Computed values

Calculations on IrRu2ScC (P4/mmm, No. 123) with DFT-r2SCAN yield an average interband ε₂ between 800 and 2500 nm of 15.